DFT results

orthorhombic La<sub>12</sub>Ga<sub>5</sub>Al (Immm, #71)
functional: r2SCAN meta-GGA
Curie point T<sub>c</sub>: 14 K
T<sub>MFA</sub>: 21 K
θ<sub>CW</sub>: 16 K

Fr3Ru2O8 (R-3m)
functional: r2SCAN meta-GGA
Curie point T<sub>c</sub>: 20 K
T<sub>MFA</sub>: 30 K
θ<sub>CW</sub>: 30 K
energy span of the magnon dispersion: 18 meV

tetragonal CrMn<sub>2</sub>Rh (P4/mmm, #123)
functional: r2SCAN meta-GGA
remark: may be wrong, to judge by measurements
Curie point T<sub>c</sub>: 2120 K
T<sub>MFA</sub>: 2950 K
θ<sub>CW</sub>: -2570 K
energy span of the magnon dispersion: 736 meV

rhombohedral cesium hexabromotungstate(V) (R3m, #160)
functional: r2SCAN+U+rVV10
Curie point T<sub>c</sub>: 12 K
T<sub>MFA</sub>: 16 K
θ<sub>CW</sub>: 16 K
energy span of the magnon dispersion: 13 meV
magnon stiffness: 69 meV Å²
exchange stiffness A: 0.09 pJ/m

triclinic V<sub>4</sub>OF<sub>11</sub> (P1, #1)
functional: r2SCAN+U
Curie point T<sub>c</sub>: 47 K
T<sub>MFA</sub>: 210 K
θ<sub>CW</sub>: 111 K
energy span of the magnon dispersion: 164 meV
magnon stiffness: 41 meV Å²
exchange stiffness A: 0.57 pJ/m

GdF3 (Pnma)
functional: r2SCAN meta-GGA
Curie point T<sub>c</sub>: 0.98 K
T<sub>MFA</sub>: 1.5 K
θ<sub>CW</sub>: 1.5 K
energy span of the magnon dispersion: 0.19 meV
magnon stiffness: 0.23 meV Å²
exchange stiffness A: 0.01 pJ/m
measured: Curie temperature 1.25 K (β-YF3 type)

trigonal BaPtAsO<sub>6</sub> (P312, #149)
functional: r2SCAN meta-GGA
Curie point T<sub>c</sub>: 36 K
T<sub>MFA</sub>: 53 K
θ<sub>CW</sub>: 53 K
energy span of the magnon dispersion: 60 meV

Ni3Tl2S2 (R-3m)
functional: r2SCAN meta-GGA
Curie point T<sub>c</sub>: 48 K
T<sub>MFA</sub>: 64 K
θ<sub>CW</sub>: 64 K
energy span of the magnon dispersion: 217 meV

monoclinic Zr<sub>4</sub>Co<sub>3</sub>Si (Pm, #6)
functional: r2SCAN meta-GGA
Curie point T<sub>c</sub>: 153 K
T<sub>MFA</sub>: 217 K
energy span of the magnon dispersion: 179 meV

PbInMoF6 (P-31c)
functional: r2SCAN+U
Curie point T<sub>c</sub>: 0.88 K
T<sub>MFA</sub>: 1.1 K
θ<sub>CW</sub>: 1.1 K
energy span of the magnon dispersion: 0.25 meV
magnon stiffness: 1.4 meV Å²
exchange stiffness A: 0.01 pJ/m

hexagonal Y<sub>7</sub>P<sub>3</sub> (P6<sub>3</sub>mc, #186)
functional: r2SCAN meta-GGA
Curie point T<sub>c</sub>: 39 K
T<sub>MFA</sub>: 83 K
θ<sub>CW</sub>: 83 K
energy span of the magnon dispersion: 167 meV

Na2CoGeO4 (Pc)
functional: r2SCAN+U
Curie point T<sub>c</sub>: 1.2 K
T<sub>MFA</sub>: 2.2 K
θ<sub>CW</sub>: 2.2 K
energy span of the magnon dispersion: 0.93 meV
magnon stiffness: 0.58 meV Å²
exchange stiffness A: 0.01 pJ/m

Sc4ZrIn (Pmmm)
functional: r2SCAN meta-GGA
Curie point T<sub>c</sub>: 127 K
T<sub>MFA</sub>: 176 K
θ<sub>CW</sub>: 176 K
energy span of the magnon dispersion: 335 meV

Ba2Sc2Bi2S (I4/mmm)
functional: r2SCAN meta-GGA
Curie point T<sub>c</sub>: 116 K
T<sub>MFA</sub>: 143 K
θ<sub>CW</sub>: 143 K
energy span of the magnon dispersion: 140 meV